DFT results

K4Ba8SbAs3O4 [Pm]; r2SCAN+rVV10; shear modulus 22 GPa; Young's modulus 54 GPa
rhombohedral Sr3Pd7Cu2 [R-3m, #166]; DFT-r2SCAN; shear modulus 37.9 GPa; Young's modulus 101 GPa; Poisson ratio 0.33; density 8.35 g/cm³; hydrostatic bulk modulus 99.9 GPa; universal anisotropy index 0.35
orthorhombic NaBa3Y3Si6O20 [Ama2, #40]; DFT-r2SCAN; shear modulus 49.0 GPa; Young's modulus 125 GPa; Poisson ratio 0.28; density 4.12 g/cm³; hydrostatic bulk modulus 94.6 GPa; universal anisotropy index 0.12
TiCoNiSn [F-43m]; DFT-r2SCAN; shear modulus 69.9 GPa; Young's modulus 183 GPa; Poisson ratio 0.31; density 8.39 g/cm³; hydrostatic bulk modulus 162 GPa; universal anisotropy index 1.0
orthorhombic La2Mg4NiAu [Amm2, #38]; DFT-r2SCAN; shear modulus 26.4 GPa; Young's modulus 68.1 GPa; Poisson ratio 0.29; density 5.54 g/cm³; hydrostatic bulk modulus 53.9 GPa; universal anisotropy index 1.1
CdSnAsP [Cc]; r2SCAN+rVV10; shear modulus 28.2 GPa; Young's modulus 73.5 GPa; Poisson ratio 0.30; density 5.27 g/cm³; hydrostatic bulk modulus 62.4 GPa; universal anisotropy index 0.76
CdCl2-type NiI2 [R-3m]; r2SCAN+U+rVV10; shear modulus 15.0 GPa; Young's modulus 37.3 GPa; Poisson ratio 0.24; density 5.79 g/cm³; hydrostatic bulk modulus 20.5 GPa; universal anisotropy index 3.1; vs measured: density 5.834 g/cm³ (CdCl2 type, 298 K), bulk modulus 27.7 GPa (300 K, Birch-Murnaghan fit, high-pressure X-ray diffraction)
tetragonal ScCoC2 [P4/nmm, #129]; DFT-r2SCAN; shear modulus 115 GPa; Young's modulus 293 GPa
hexagonal Hf3Te4 [P63/m, #176]; r2SCAN+rVV10; shear modulus 33.2 GPa; Young's modulus 83.2 GPa; Poisson ratio 0.25; density 8.63 g/cm³; hydrostatic bulk modulus 55.7 GPa; universal anisotropy index 0.58
Y2SnSe [Cmcm]; DFT-r2SCAN; shear modulus 40 GPa; Young's modulus 101 GPa
Ti5Fe4Zn [P4/mmm]; DFT-r2SCAN; shear modulus 87.8 GPa; Young's modulus 220 GPa; Poisson ratio 0.25; density 6.56 g/cm³; hydrostatic bulk modulus 150 GPa; universal anisotropy index 0.05
hexagonal Mg2AuAl3 [P63/mmc, #194]; DFT-r2SCAN; shear modulus 44.7 GPa; Young's modulus 114 GPa; Poisson ratio 0.28; density 5.11 g/cm³; hydrostatic bulk modulus 86.5 GPa; universal anisotropy index 0.13